* tetragonal Al2Cu2Ca (P4/nmm): DFT-LDA calculated band gap 0.00 eV
* monoclinic VOF4 (P21/m): r2SCAN+U+rVV10 volume 13.1 Å³/atom
* GeSi2 (P-3m1), +1% biaxial strain in the (0001) plane: r2SCAN meta-GGA lattice constant a 3.934 Å, lattice constant c 9.501 Å, density 3.358 g/cm³, mean distance to the nearest neighbour 2.381 Å, shortest distance from Si to its first shell of neighbours 2.344 Å, longest distance from Si to its first shell of neighbours 2.408 Å
* rhombohedral Ga3PO7 (11-20)/cubic NaF (100) junction: r2SCAN+rVV10 with HSE06 band edges valence offset (film less substrate) 2.05 eV, conduction offset (film less substrate) -1.31 eV